DFT results

| Formula | Space group | System | Theory | Remark | Result | lab value |
|---|---|---|---|---|---|---|
| Ga3Cd10O16 | R-3m | neutral missing O atom | r²SCAN | - | change of the net moment by a vacancy -2.08 μB | - |
| barium metavanadate (BaV2O6) | P2_1/c | - | r²SCAN | - | electron mass (along b) 1.0 m_e; electron mass (at 17° from [101]) 6.7 m_e | - |
| SiO2 | Cc | - | r²SCAN | - | energy above hull 8 meV/atom; cohesive energy 6.46 eV/atom; density 2.22 g/cm³ | density = 2.269 g/cm³ (tridymite, X-ray); SiO2 (α-quartz, P3221): cohesive energy = 1859 kJ/mol (298 K, enthalpy of atomisation from thermochemical data) |
| Ga3TlCl8 | C2/m | - | r2SCAN+rVV10 | - | field gradient Vzz (Tl) -10.4 ×10²¹ V/m²; field gradient's asymmetry (Tl) 0.65 | - |
| SnCsSe3(100) surface | P-1 | thickness t = 5.9 Å | r²SCAN | - | mean distance to the nearest neighbour 2.693 Å; distance between the film's outermost nuclei 3.487 Å; shortest distance between two atoms 2.386 Å | - |
| Zn4OS3 | P-43m | hole-type charge carriers | r2SCAN + spin-orbit coupling | - | highest power factor over relaxation time (300 K) 21 ×10¹⁰ W/(m K² s); highest power factor over relaxation time (600 K) 66 ×10¹⁰ W/(m K² s); highest power factor over relaxation time (900 K) 110 ×10¹⁰ W/(m K² s) | - |
| GaInAg2Pt4 | P4/mmm | (2,2) superlattice | GGA-PBEsol | - | volume 15.8 Å³/atom | - |
| Cd2PtCa | Pnma | - | r²SCAN | - | states at the Fermi level per eV per atom of its element (Ca 3d) 0.41; states at the Fermi level per eV per atom of its element (Pt 5d) 0.19; states at the Fermi level per eV per atom of its element (Cd 4d) 0.008 | - |
| VHf3Se6Te2 | Pm | 2D slab, 1-layer slab | TASK | - | net magnetic moment 0.12 μB/atom | - |
| Hg2SSe | P-4m2 | - | LDA | - | volume 26.4 Å³/atom | - |
| interface between Al(111) and TiSi-terminated Mn5Si3-structured Ti5Si3(0001) | - | - | r2SCAN+rVV10 | - | spacing 2.16 Å | - |
| SnAg2BaSeS3 | P1 | - | r2SCAN + spin-orbit coupling | The undoped crystal's own electrons and holes change the coefficient by 10 μV/K or more up to 10¹⁸ per cm³ at 900 K, and the second set's often at heavier doping and lower temperature too. Those values hang on the gap, and on giving electrons and holes the same relaxation time. r2SCAN usually makes a gap too narrow. HSE06 gives these bands a gap of 1.21 eV | undoped Seebeck coefficient with scattering by density of states (600 K) -284 μV/K; undoped Seebeck coefficient with scattering by density of states (900 K) -176 μV/K | - |
| Cu2ZnSiSe2S2 | C2 | Zn vacancy, in the growth that favours it most | r2SCAN with HSE06 band edges | further charges may be stable | formation energy with Fermi level at valence band top (charge -1) 2.15 eV; formation energy with Fermi level at valence band top (charge -2) 2.53 eV | - |
| InCuSSe | I2_12_12_1 | [001] axis strained uniaxially by -0.75% | CHGNet 0.3.0 (machine-learned potential) | - | volume 23.5 Å³/atom | - |
| Sr2YCu2GaO7 | Ima2 | at 300 K | r²SCAN | - | cubic forces at classical thermal displacements percent of harmonic 19; four phonon percent of heat carrying phonons scattering 8; tunnelling percent of conductivity 21 | - |
| CoPd6Cu | Fm-3m | - | r²SCAN | - | mean Bader charge (Co) 0.57 e; mean Bader charge (Pd) -0.15 e; mean Bader charge (Cu) 0.31 e | - |
| In4Sc5 | P6_3/mcm | - | r²SCAN | - | electrons per atom (filled shells, Sc 3d) 1.8; band centre from the Fermi level (filled shells, Sc 3d) -1.37 eV; electrons per atom (filled shells, In 5s) 1.2; band centre from the Fermi level (filled shells, In 5s) -5.72 eV; electrons per atom (filled shells, In 5p) 2.5; band centre from the Fermi level (filled shells, In 5p) -2.14 eV | - |
| InMg | I4_1/amd | - | r²SCAN | - | mean Bader basin volume (Mg) 8.7 Å³; mean Bader basin volume (In) 37.3 Å³ | - |
| C9H12O5 | P2_1 | - | r2SCAN+rVV10 | - | electron density of states mass 3.9 m_e; effective density of conduction states at 300 K 1.9e+20 per cm³; distance to the next conduction band 0.15 eV; hole mass 7.5 m_e; hole density of states mass 14 m_e; effective density of valence states at 300 K 1.3e+21 per cm³ | - |
| yttrium orthoaluminate perovskite | - | antisite Al on the Y sublattice | DD-RSH-CAM | - | transition level above valence band (+2/+1) 1.74 eV; transition level below conduction band (+2/+1) 7.20 eV; transition level above valence band (+1/0) 1.86 eV; transition level below conduction band (+1/0) 7.08 eV; transition level above valence band (0/-2) 7.05 eV; transition level below conduction band (0/-2) 1.89 eV | - |
| NpScMg2N4 | P2/m | - | r²SCAN | - | nearest neighbours (Np–N) 2.12 Å; nearest neighbours (Sc–N) 2.20 Å; nearest neighbours (Mg–N) 2.25 Å | - |
| MnCa5P4 | Cm | - | r²SCAN | - | formation energy -1.20 eV/atom | - |
| X2-yttrium monosilicate(001) surface | - | terminated by Y over O and O | r²SCAN | - | filled surface states above valence top 0.17 eV; empty surface states below conduction bottom 0.66 eV; tensile surface stress averaged over directions 0.0 N/m | - |
| CoYBa2O5 | P2_1/c | - | r2SCAN+U shifted to the HSE06 gap | - | onset of direct absorption at 1 per μm 3.51 eV; theoretical onset above band gap 0.20 eV; onset of direct absorption at 10 per μm 3.90 eV; direct absorption at 589 nm 0.00 per μm; efficiency of an ideal solar cell 0.5 μm thick by direct absorption 1.2 % | - |
| 3R-Lu2CCl2 | - | free carriers (electrons) | r2SCAN + spin-orbit coupling | The undoped crystal's own electrons and holes change the coefficient by 10 μV/K or more up to 10¹⁸ per cm³ at 900 K, and the second set's often at heavier doping and lower temperature too. Those values hang on the gap, and on giving electrons and holes the same relaxation time. r2SCAN usually makes a gap too narrow. HSE06 gives these bands a gap of 1.68 eV | Seebeck coefficient at 900 K (doping 1e+18 per cm³) -636 μV/K; Seebeck coefficient at 900 K (doping 1e+19 per cm³) -502 μV/K; Seebeck coefficient at 900 K (doping 1e+20 per cm³) -304 μV/K; Seebeck coefficient at 900 K (doping 1e+21 per cm³) -112 μV/K | - |
| Zn6NbTi2 | P6/mmm | - | r²SCAN | - | log moment slope with log volume 3.40; hydrostatic bulk modulus 124 GPa | - |
| AlGaPN | Pmm2 | - | PET-MAD-S 1.6 (machine-learned potential) | - | formation energy -0.62 eV/atom | - |
| Al2Ga4Sr3 | C2/m | - | r²SCAN | - | plasma frequency 2.73 eV; rms Fermi velocity 4.42 ×10⁵ m/s; resistivity times mean free path 30.8 ×10⁻¹⁶ Ω m²; lowest plasma frequency 1.98 eV; highest plasma frequency 3.42 eV; resistivity times mean free path along best axis 19.9 ×10⁻¹⁶ Ω m² | - |
| InMnCuSe3 | Cm | - | r2SCAN+rVV10 | - | volume 24.3 Å³/atom | - |
| Pt2SrO6 | P-31m | 300 K | r²SCAN | - | frequency below which heat is carried in 100 nm grains (50%) 70 cm-1; frequency below which heat is carried in 100 nm grains (90%) 198 cm-1 | - |
| α-silicon nitride | - | Li substitutional on Si, Wyckoff position 6c at (0.08, 0.51, 0) | r2SCAN with HSE06 band edges | - | zero phonon line (electron capture at charge -2) 3.25 eV; relaxation energy (electron capture at charge -2) 0.94 eV; mean phonon energy (electron capture at charge -2) 87 meV; lower bound on the Huang Rhys factor (electron capture at charge -2) 10.8; classical barrier to nonradiative capture (electron capture at charge -2) 1.42 eV; emission peak if radiative (electron capture at charge -2) 2.31 eV | - |
| Pd2Sn | Pnma | - | r²SCAN | - | superconducting temperature at other mu star (0.10) 0.22 K; superconducting temperature at other mu star (0.16) 0.00 K | - |